When tetragonal BaGaAl$_{3}$ (#107) is calculated with r2SCAN, the bulk elastic modulus is 56 GPa. When orthorhombic BaGd$_{2}$Se$_{4}$ (#62) is calculated with r2SCAN+rVV10, the electron effective mass along b is 0.30 m_e, the electron effective mass along [001] is 0.68 m_e and the electron effective mass along the a axis is 1.2 m_e. We ran r2SCAN on InAlP2 (P-4m2) (remark: signs depend on the cell's orientation) and found that its piezoelectric modulus d$_{15}$ is -0.3 pC/N and its piezoelectric modulus d$_{31}$ is -0.3 pC/N. We ran r2SCAN+rVV10 with HSE06 band edges on CaI2 on PtSTe (remark: this method failed a lab check: barrier for holes) and found that its VBO (bottom layer − the top layer) is 2.16 eV. We ran r2SCAN on orthorhombic BaSrGa$_{6}$AlIn (#44) ((010) biaxial strain, ε = -1%) and found that its volume per atom is 22.7 Å3/atom. We ran r2SCAN on monoclinic Sc$_{3}$MgN (#6) and found that its minimum Sc–N interatomic distance is 2.20 Å, its first-neighbor distance r(Sc–Sc) is 3.06 Å and its minimum Sc–Mg interatomic distance is 3.18 Å. When orthorhombic Co$_{2}$AuZn$_{3}$ (#65) is calculated with r2SCAN, the Co-site field-gradient asymmetry parameter is 0.96 and the magnitude of the Co quadrupole coupling constant is 18.8 MHz. We ran r2SCAN+rVV10 on trigonal CdPtSeO$_{6}$ (#163) and found that its magnetic moment is 0.00 μB/atom. We ran r2SCAN on hexagonal Ni$_{2}$TiGa (#194) and found that its shear modulus G is 67.2 GPa, its tensile modulus is 179 GPa, its Poisson's coefficient ν is 0.33, its crystallographic density D$_{x}$ is 7.50 g/cm3, its K is 176 GPa and its elastic anisotropy (universal index) is 0.64. When rhombohedral La$_{3}$Mg$_{7}$In$_{2}$ (#166) is calculated with r2SCAN, the avg. Bader vol. (La) is 30.8 Å^3, the avg. Bader vol. (Mg) is 19.7 Å^3 and the avg. Bader vol. (In) is 47.9 Å^3. When monoclinic LaCoCu (#14) is calculated with r2SCAN, the electronic density of states at the Fermi level N(E$_{F}$) is 0.73 per eV per atom. When orthorhombic Er$_{3}$CrS$_{6}$ (#58) is calculated with r2SCAN (remark: without LO-TO splitting), the highest-frequency Γ mode without LO–TO splitting is 404 1/cm.